Computed values

crystal & theory & remark & result \\
\hline
a-(Bi$_{2}$O$_{3}$)$_{0.404}$(Al$_{2}$O$_{3}$)$_{0.351}$(TeO$_{2}$)$_{0.246}$ & r2SCAN+rVV10 & a learned potential made the glass & harmonic phonon specific heat at 500 K 0.380 kJ/(kg K); harmonic phonon specific heat at 600 K 0.393 kJ/(kg K) \\
Ni$_{60}$Fe$_{15}$B$_{25}$ metallic glass (at.%) & DFT (r2SCAN) & a learned potential made the glass & harmonic phonon specific heat at 100 K 0.230 kJ/(kg K); harmonic phonon specific heat at 150 K 0.330 kJ/(kg K); harmonic phonon specific heat at 200 K 0.392 kJ/(kg K); harmonic phonon specific heat at 250 K 0.432 kJ/(kg K); harmonic phonon specific heat at room temperature 0.458 kJ/(kg K); harmonic phonon specific heat at 400 K 0.488 kJ/(kg K) \\
Ni$_{66}$Si$_{8}$B$_{15}$P$_{11}$ metallic glass (at.%) & DFT (r2SCAN) & a learned potential made the glass & harmonic phonon specific heat at 100 K 0.236 kJ/(kg K); harmonic phonon specific heat at 150 K 0.337 kJ/(kg K); harmonic phonon specific heat at 200 K 0.399 kJ/(kg K); harmonic phonon specific heat at 250 K 0.438 kJ/(kg K); harmonic phonon specific heat at room temperature 0.464 kJ/(kg K); harmonic phonon specific heat at 400 K 0.494 kJ/(kg K) \\
a-(SiO$_{2}$)$_{0.711}$(BaO)$_{0.258}$(Al$_{2}$O$_{3}$)$_{0.031}$ & r2SCAN+rVV10 & a learned potential made the glass & harmonic phonon specific heat at 500 K 0.667 kJ/(kg K); harmonic phonon specific heat at 600 K 0.704 kJ/(kg K) \\
Co$_{40}$Fe$_{40}$Hf$_{20}$ metallic glass & DFT (r2SCAN) & a learned potential made the glass; some cells are partly ordered & harmonic phonon specific heat at 100 K 0.184 kJ/(kg K); harmonic phonon specific heat at 150 K 0.237 kJ/(kg K); harmonic phonon specific heat at 200 K 0.263 kJ/(kg K); harmonic phonon specific heat at 250 K 0.277 kJ/(kg K); harmonic phonon specific heat at room temperature 0.285 kJ/(kg K); harmonic phonon specific heat at 400 K 0.294 kJ/(kg K) \\
a-Fe$_{57}$Si$_{11}$B$_{32}$ (at.%) & DFT (r2SCAN) & a learned potential made the glass & harmonic phonon specific heat at 100 K 0.232 kJ/(kg K); harmonic phonon specific heat at 150 K 0.351 kJ/(kg K); harmonic phonon specific heat at 200 K 0.432 kJ/(kg K); harmonic phonon specific heat at 250 K 0.487 kJ/(kg K); harmonic phonon specific heat at room temperature 0.525 kJ/(kg K); harmonic phonon specific heat at 400 K 0.572 kJ/(kg K) \\
a-(Al$_{2}$O$_{3}$)$_{0.379}$(HfO$_{2}$)$_{0.483}$(SiO$_{2}$)$_{0.138}$ & r2SCAN+rVV10 & a learned potential made the glass & harmonic phonon specific heat at 100 K 0.146 kJ/(kg K); harmonic phonon specific heat at 150 K 0.238 kJ/(kg K); harmonic phonon specific heat at 200 K 0.317 kJ/(kg K); harmonic phonon specific heat at 250 K 0.380 kJ/(kg K); harmonic phonon specific heat at room temperature 0.429 kJ/(kg K); harmonic phonon specific heat at 400 K 0.495 kJ/(kg K) \\
a-Ge$_{38}$Sb$_{23}$Se$_{39}$ (at.%) & r2SCAN+rVV10 & a learned potential made the glass & harmonic phonon specific heat at 100 K 0.206 kJ/(kg K); harmonic phonon specific heat at 150 K 0.243 kJ/(kg K); harmonic phonon specific heat at 200 K 0.261 kJ/(kg K); harmonic phonon specific heat at 250 K 0.270 kJ/(kg K); harmonic phonon specific heat at room temperature 0.275 kJ/(kg K); harmonic phonon specific heat at 400 K 0.281 kJ/(kg K) \\
a-(HfO$_{2}$)$_{0.486}$(TiO$_{2}$)$_{0.358}$(Ta$_{2}$O$_{5}$)$_{0.156}$ & r2SCAN+rVV10 & a learned potential made the glass & harmonic phonon specific heat at 500 K 0.400 kJ/(kg K); harmonic phonon specific heat at 600 K 0.415 kJ/(kg K) \\
a-In$_{2}$O$_{3}$-Ga$_{2}$O$_{3}$ (molar ratio 64:36) & r2SCAN+rVV10 & a learned potential made the glass & harmonic phonon specific heat at 500 K 0.459 kJ/(kg K); harmonic phonon specific heat at 600 K 0.473 kJ/(kg K) \\
Zr$_{74}$Si$_{9}$B$_{17}$ metallic glass (at.%) & DFT (r2SCAN) & a learned potential made the glass & harmonic phonon specific heat at 500 K 0.333 kJ/(kg K); harmonic phonon specific heat at 600 K 0.337 kJ/(kg K) \\
amorphous Si21S58Se21 & r2SCAN+rVV10 & a learned potential made the glass & harmonic phonon specific heat at 100 K 0.298 kJ/(kg K); harmonic phonon specific heat at 150 K 0.385 kJ/(kg K); harmonic phonon specific heat at 200 K 0.447 kJ/(kg K); harmonic phonon specific heat at 250 K 0.489 kJ/(kg K); harmonic phonon specific heat at room temperature 0.518 kJ/(kg K); harmonic phonon specific heat at 400 K 0.552 kJ/(kg K) \\
a-(HfO$_{2}$)$_{0.974}$(Nb$_{2}$O$_{5}$)$_{0.026}$ & r2SCAN+rVV10 & a learned potential made the glass & harmonic phonon specific heat at 100 K 0.116 kJ/(kg K); harmonic phonon specific heat at 150 K 0.172 kJ/(kg K); harmonic phonon specific heat at 200 K 0.217 kJ/(kg K); harmonic phonon specific heat at 250 K 0.251 kJ/(kg K); harmonic phonon specific heat at room temperature 0.276 kJ/(kg K); harmonic phonon specific heat at 400 K 0.308 kJ/(kg K) \\
a-(SiO$_{2}$)$_{0.55}$(CaO)$_{0.36}$(MgO)$_{0.09}$ & r2SCAN+rVV10 & a learned potential made the glass & harmonic phonon specific heat at 100 K 0.291 kJ/(kg K); harmonic phonon specific heat at 150 K 0.447 kJ/(kg K); harmonic phonon specific heat at 200 K 0.570 kJ/(kg K); harmonic phonon specific heat at 250 K 0.666 kJ/(kg K); harmonic phonon specific heat at room temperature 0.743 kJ/(kg K); harmonic phonon specific heat at 400 K 0.855 kJ/(kg K) \\
Co$_{55}$Fe$_{18}$Sc$_{5}$B$_{22}$ metallic glass (at.%) & DFT (r2SCAN) & a learned potential made the glass & harmonic phonon specific heat at 100 K 0.232 kJ/(kg K); harmonic phonon specific heat at 150 K 0.330 kJ/(kg K); harmonic phonon specific heat at 200 K 0.390 kJ/(kg K); harmonic phonon specific heat at 250 K 0.428 kJ/(kg K); harmonic phonon specific heat at room temperature 0.453 kJ/(kg K); harmonic phonon specific heat at 400 K 0.482 kJ/(kg K) \\
amorphous Ge32Te50Se13S5 & r2SCAN+rVV10 & a learned potential made the glass & harmonic phonon specific heat at 500 K 0.248 kJ/(kg K); harmonic phonon specific heat at 600 K 0.249 kJ/(kg K) \\